First-principles data

Within Boltzmann equation in r2SCAN, Ni4Hf3As4 [Pm] (temperature: 300) is found to have a mean relative phonon linewidth at 300 K (BTE, r2SCAN) of 1.24 % and an off-diagonal share of the lattice thermal conductivity at 300 K from r2SCAN Boltzmann transport of 2.38 %.